DFT results

| crystal | theory | remark | result |
|---|---|---|---|
| TiCu₂Al/4H-SiC(000-1) interface | r2SCAN with HSE06 band edges | this method failed its lab check | electron injection barrier 1.51 eV; hole injection barrier 1.62 eV |
| TiC/InGaP₂(001) interface | r2SCAN with HSE06 band edges | this method failed a lab check: a barrier's change between two contacts on one III–V crystal; this method failed a lab check: a barrier's change between two nitrides or other such compounds on Si or Ge | electron injection barrier 0.61 eV; hole injection barrier 1.13 eV |
| AlTi₄N₃(0001)/BaZrO₃(100) | r2SCAN+rVV10 with HSE06 band edges | this method failed a lab check: a barrier's change between two metals on one substrate | electron injection barrier 0.563 eV; hole injection barrier 4.12 eV |
| amorphous Hf0.9Al0.1O1.19N0.51 on monolayer MoS2 | r2SCAN with hybrid band edges | a learned potential made the glass; this method failed its lab check | conduction band step from MoS₂ to Hf₀.₉Al₀.₁O₁.₁₉N₀.₅₁ 1.854 eV; valence band step from Hf₀.₉Al₀.₁O₁.₁₉N₀.₅₁ to MoS₂ 0.437 eV |